Calculated properties

At the GGA-PBE level, orthorhombic In3P2Sb (space group C222_1, no. 20) shows a unit cell volume of 707.7 Å³ and a number of atoms in the cell of 24. At the r²SCAN level, cubic AgMnSi (space group F-43m, no. 216) shows a unit cell volume of 216.5 Å³ and a number of formula units Z of 4. At the PET-OMAD-S (machine-learned potential) level, monoclinic Zn6S5Te (space group Cm, no. 8) shows a unit cell volume of 493.6 Å³ and a number of atoms in the cell of 24. According to rVV10, triclinic C7H7ClO4 (space group P-1, no. 2) has a unit cell volume (38 atoms) of 381.4 Å³. At the r²SCAN level, AuCuSbBi (space group P3m1) shows a unit cell volume (Z = 1) of 89.75 Å³. At the GGA-PBEsol level, orthorhombic Ge2PbC2 (space group Ima2, no. 46) shows a unit cell volume of 341.4 Å³ and a number of formula units Z of 4. According to r²SCAN+rVV10, orthorhombic Y2InCl7 (space group Pnma, no. 62) has a unit cell volume (40 atoms) of 1077 Å³. At the r²SCAN level, Ag6Al5 (space group P-1) shows a unit cell volume of 180.6 Å³ and a number of formula units Z of 1. According to r²SCAN, cubic ErTl (space group Pm-3m, no. 221) has a unit cell volume of 52.32 Å³, a number of formula units Z of 1 and a volume per atom of 26.16 Å³. At the DFT-LDA level, tetragonal NbPt2 (space group I4/mmm, no. 139) shows a unit cell volume of 93.88 Å³ and a number of formula units Z of 2. At the r²SCAN level, tetragonal Ti3Pd5 (space group P4/mmm, no. 123) shows a unit cell volume of 122.8 Å³ and a number of formula units Z of 1. At the r²SCAN+rVV10 level, CuAu-ordered AgInSe2 (space group P-4m2) shows a unit cell volume (Z = 1) of 110.2 Å³. According to GGA-PBEsol, tetragonal ScTi4Mn2 (space group I4/mmm, no. 139) has a unit cell volume (Z = 2) of 212.5 Å³. According to GGA-PBE, Ni2Be2B3 (space group C2/c) has a unit cell volume (28 atoms) of 213.9 Å³. At the r²SCAN+rVV10 level, Ti3Pt12Cu (space group P4/mmm) shows a unit cell volume (Z = 1) of 235.7 Å³. According to PBE+U, monoclinic Ca2MnGaO5 (space group Cc, no. 9) has a unit cell volume (Z = 4) of 456.8 Å³ and a volume per atom of 12.69 Å³.